WNi2 (Cmcm) was studied in LDA, where its conventional cell volume equals 140.4 Å³ and its number of formula units Z equals 4.
Cu3VSe4 (Pmn2_1, orthorhombic) was studied in r2SCAN, where its volume of the unit cell (16 atoms) equals 337.3 Å³ and its volume per atom equals 21.08 Å³.
Na2PuAlH8 (P2/m, monoclinic) was studied in r2SCAN, where its cell volume V (Z = 1) equals 121.6 Å³.
Within r2SCAN, δ-HfN is found to have a unit cell volume (Z = 4) of 92.66 Å³ and a volume per atom of 11.58 Å³.
AgSn2 (Pnnm, orthorhombic) was studied in AM05, where its unit-cell volume equals 148.6 Å³ and its number of atoms in the cell equals 6.
Within r2SCAN+D3(BJ)-ATM, PdCuGa2 (P4/mmm, tetragonal) is found to have a cell volume V of 55.29 Å³, a number of atoms in the cell of 4 and a volume per atom of 13.82 Å³.
Within r2SCAN, Sn2ZnO3 (C2/m, monoclinic) is found to have a cell volume of 389.5 Å³, a number of atoms in the cell of 24 and a volume per atom of 16.23 Å³.
Within r2SCAN+rVV10, TiAlO3 (R-3) is found to have a cell volume (hexagonal axes, Z = 6) of 283.9 Å³.
Within OFR2, NbWO4 (Cmmm, orthorhombic) is found to have a unit cell volume (12 atoms) of 136.5 Å³.
Within PET-OMAD-S (machine-learned potential), A15 Cr3Si is found to have a volume of the unit cell (Z = 2) of 89.03 Å³.
Within PBE+D3(BJ), NaCl-type NaBr is found to have a cell volume V (Z = 4) of 205.3 Å³.
Within r2SCAN, CuMn2S4 (Fd-3m) is found to have a cell volume V (56 atoms) of 968.2 Å³.
WMoN (P4/nmm, tetragonal) was studied in r2SCAN+SOC, where its unit cell volume equals 71.67 Å³ and its number of formula units Z equals 2.
Ta2MoCN2 (Amm2, orthorhombic) was studied in PET-OMat-S (machine-learned potential), where its conventional cell volume equals 137.4 Å³, its number of atoms in the cell equals 12 and its volume per atom equals 11.45 Å³.
Within PBEsol, FeRu6Sb (P4/mmm, tetragonal) is found to have a volume of the unit cell (Z = 1) of 109.7 Å³.
Within r2SCAN, Ta6CrMn5 (Cmmm) is found to have a unit cell volume (Z = 2) of 340.6 Å³.
Within r2SCAN, CaRh2O4 (Pnma) is found to have a unit cell volume (Z = 4) of 303.0 Å³.
Within GFN1-xTB (tight binding), AlGa5As6 (P31m, trigonal) is found to have a unit cell volume of 283.6 Å³, a number of atoms in the cell of 12 and a volume per atom of 23.63 Å³.
Within MACE-MPA-0 (machine-learned potential), Hf2CoAl3 (P6_3/mmc, hexagonal) is found to have a unit cell volume (12 atoms) of 195.0 Å³ and a volume per atom of 16.25 Å³.
Within LDA, SrAg2GaIn (Imm2, orthorhombic) is found to have a volume of the unit cell (Z = 2) of 220.2 Å³ and a volume per atom of 22.02 Å³.
Within r2SCAN+rVV10, Dy2GeBr2 (P-3m1, trigonal) is found to have a volume of the unit cell of 142.8 Å³, a number of atoms in the cell of 5 and a volume per atom of 28.55 Å³.
SrAl2Se4 (Cccm) was studied in r2SCAN, where its unit cell volume equals 759.2 Å³ and its number of formula units Z equals 4.
Within PET-OMat-S+D3(BJ) (machine-learned potential), ScInN2 (R-3m) is found to have a unit cell volume (hexagonal axes) of 287.1 Å³, a number of formula units Z of 6 and a volume per atom of 11.96 Å³.
CaLa (P-3m1) was studied in r2SCAN, where its unit cell volume (4 atoms) equals 163.1 Å³.
CaThF6 (Pmma, orthorhombic) was studied in r2SCAN, where its cell volume V (16 atoms) equals 201.1 Å³.
NiAs-type MoN (P63/mmc) was studied in PBE, where its volume of the conventional unit cell equals 40.16 Å³, its number of formula units Z equals 2 and its volume per atom equals 10.04 Å³.
LaBiAl2O6 (Cmc2_1, orthorhombic) was studied in r2SCAN, where its cell volume V equals 438.8 Å³ and its number of atoms in the cell equals 40.
delafossite CuRhO2 (R-3m, rhombohedral) was studied in PET-OMAD-S (machine-learned potential), where its cell volume V (hexagonal axes, Z = 3) equals 138.1 Å³ and its volume per atom equals 11.51 Å³.
Within PET-OMat-S (machine-learned potential), Pt6Ni5Si (Cmmm) is found to have a volume of the conventional unit cell (24 atoms) of 320.3 Å³.
Within PET-OMat-S (machine-learned potential), RhGa2 (Fm-3m, cubic) is found to have a unit cell volume of 207.6 Å³ and a number of atoms in the cell of 12.
CsLiS (P6_3/mmc, hexagonal) was studied in PBEsol, where its cell volume V (Z = 2) equals 161.6 Å³.
Within r2SCAN, Y2CuAu3Ga4 (P-4m2, tetragonal) is found to have a unit cell volume (Z = 1) of 189.4 Å³.